First-principles data

According to r2SCAN, Hf2S [P63/mmc] (-2.4% biaxial strain in the (10-10) plane) has a unit-cell parameter c of 11.46 Å, a ρ of 11.40 g/cm^3, an average nearest-neighbor distance ⟨dNN⟩ of 2.592 Å, a minimum first-shell distance around Hf of 2.592 Å, a maximum first-shell bond length around hafnium of 2.608 Å and an out-of-plane strain ε⊥ for the (101̄0) orientation of 2.316 %. Experimentally, unstrained Hf2S (P63/mmc) has a density of 11 g/cm³ (x-ray). Experimentally, unstrained Hf2S (hexagonal, P63/mmc) has a = 3.374, c = 11.788 Å.